According to DFT-PBEsol, Na₄Ag₂I₅Cl (No. 12) has a unit-cell volume of 709.1 Å³ and a number of formula units Z of 2.
At the DFT-r2SCAN level, V₁₇Mn₃Si₁₂ (No. 38) shows a unit-cell volume of 812.2 Å³ and a number of formula units Z of 2.
At the DFT-r2SCAN level, Cs2PtI6 (Fm-3m) shows a unit-cell volume of 1548 Å³ and a number of formula units Z of 4.
According to PET-OMAD-S+D3(BJ) (machine-learned potential), HfPtS₄ (No. 10) has a unit-cell volume of 110.2 Å³, a number of formula units Z of 1 and a volume per atom of 18.36 Å³.
At the DFT-PBEsol level, Mn₉Cu₃CN₂ (No. 164) shows a unit-cell volume (Z = 1) of 157.9 Å³.
According to DFT-PBEsol, LiCuNb₂Se₆ (No. 146) has a unit-cell volume (hexagonal axes) of 605.6 Å³ and a number of formula units Z of 3.
According to r²SCAN+rVV10, CsInO₂ (No. 129) has a unit-cell volume of 158.4 Å³, a number of formula units Z of 2 and a volume per atom of 19.80 Å³.
According to DFT-r2SCAN, ZnSiO₃ (zinc metasilicate) (No. 161) has a unit-cell volume (hexagonal axes) of 252.0 Å³ and a number of atoms in the cell of 30.
At the DFT-r2SCAN level, Li₃Pd₂Ga₃ (No. 160) shows a unit-cell volume (hexagonal axes) of 336.5 Å³ and a number of atoms in the cell of 24.
At the DFT-r2SCAN level, Zr₆BSi₂ (No. 189) shows a unit-cell volume of 168.5 Å³ and a number of formula units Z of 1.
At the r²SCAN+D3(BJ)-ATM level, Nb₄CN₃ (No. 164) shows a unit-cell volume (8 atoms) of 87.86 Å³.
According to DFT (LDA), AlSbSe2Te (P3m1) has a unit-cell volume (5 atoms) of 125.2 Å³.